First-principles data

Within r²SCAN, Hf3Fe5P4 [Pm] is found to have a hull distance of 46 meV atom⁻¹, a crystal binding energy relative to isolated atoms of 5.44 eV/atom, a D(E$_{F}$) of 0.41 per eV per atom, a band-structure Sommerfeld coefficient γ$_{band}$ of 11.5 mJ/(mol K²), a density of 9.75 g cm⁻³ and a formation energy per atom including spin-orbit coupling of -0.779 eV/atom.